## Nb₅W₂Mo₅ (#12), V(Mo)⁰ defect (next to 2 Mo and 6 Nb), 36-atom supercell
DFT-r2SCAN results
average outward relaxation of the first-neighbor shell around the defect: -0.055 Å
maximum change in position of a host atom: 0.075 Å

## ZrNb₄VN₆ (#146), v(N)⁰ defect (site 1 of 2), 48-atom supercell
DFT-r2SCAN results
average outward relaxation of the first-neighbor shell around the defect: 0.015 Å
maximum change in position of a host atom: 0.065 Å

## La₃AuAl₃ (#12), V(La)⁰ defect (next to 5 Al, 4 Au and 2 La), 42-atom supercell
DFT-PBEsol results
average outward relaxation of the first-neighbor shell around the defect: -0.103 Å
maximum change in position of a host atom: 0.457 Å

## Sc3Ir2Zn (P4/mmm), neutral Ir-on-Sc antisite (14-fold site), 24-atom cell
DFT-r2SCAN results
average outward relaxation of the first-neighbor shell around the defect: -0.025 Å
maximum change in position of a host atom: 0.100 Å

## NpB₆ (#123), V(B)⁰ defect (site 1 of 2), 28-atom supercell
DFT-PBEsol results
average outward relaxation of the first-neighbor shell around the defect: -0.304 Å
maximum change in position of a host atom: 0.768 Å

## Ba₉In₄N (#2), V(Ba)⁰ defect (3-fold site), 28-atom supercell
DFT-r2SCAN results
average outward relaxation of the first-neighbor shell around the defect: 0.201 Å
maximum change in position of a host atom: 0.456 Å

## SrGd2Al2O7 (I4/mmm), neutral Sr vacancy, 48-atom cell
DFT-PBEsol results
average outward relaxation of the first-neighbor shell around the defect: 0.058 Å
maximum change in position of a host atom: 0.070 Å

## MoCo2Ni (I4/mmm), neutral Mo vacancy, 32-atom cell
DFT-r2SCAN results
average outward relaxation of the first-neighbor shell around the defect: -0.074 Å
maximum change in position of a host atom: 0.103 Å

## MoNi6Al (P4/mmm), neutral Mo vacancy, 32-atom cell
DFT-r2SCAN results
average outward relaxation of the first-neighbor shell around the defect: -0.023 Å
maximum change in position of a host atom: 0.035 Å

## Rb₄IrO₄ (#12), V(Ir)⁰ defect, 36-atom supercell
DFT-r2SCAN results
average outward relaxation of the first-neighbor shell around the defect: 0.444 Å
maximum change in position of a host atom: 0.464 Å